## Mg14InGa (P4/mmm)
r2SCAN meta-GGA results
remark: doubtful
density of states within about 0.4 eV of the Fermi level: 0.346 states/eV per atom

## PbGe3 (C2/m)
r2SCAN+SOC results
density of states within about 0.4 eV of the Fermi level: 0.122 states/eV per atom